MgCdPI in P3m1 by DFT-LDA => unit cell volume (4 atoms) 117.3 Å³
NiRhF6 in R-3 by r²SCAN+U => unit cell volume (hexagonal axes) 285.4 Å³, number of formula units Z 3
CaAu4ZnIn in I-4m2 by MS2 => unit cell volume 265.2 Å³, number of atoms in the cell 14, volume per atom 18.94 Å³
PbGe(PO4)2 in C2/m by r²SCAN => unit cell volume (Z = 2) 297.8 Å³
Mg2Hf3Zr2 in Cmmm by r²SCAN => unit cell volume (14 atoms) 326.5 Å³
metallic lead in Fm-3m by GGA-PBEsol => unit cell volume (4 atoms) 120.4 Å³, volume per atom 30.09 Å³
Pb4Hf9N6 in R-3m by r²SCAN => unit cell volume (hexagonal axes, 57 atoms) 935.9 Å³
ScCo3B in Pm-3m by r²SCAN => unit cell volume 56.03 Å³, number of formula units Z 1
TaNb2Si6 in C222 by GGA-PBEsol => unit cell volume 258.4 Å³, number of formula units Z 2, volume per atom 14.35 Å³
Y3Pt2 in R-3 by r²SCAN => unit cell volume (hexagonal axes, Z = 9) 1095 Å³
delta-tungsten carbide by GGA-PBEsol => unit cell volume 20.57 Å³, number of atoms in the cell 2
lead manganese tungstate in Fm-3m by GGA-PBEsol => unit cell volume (Z = 4) 509.6 Å³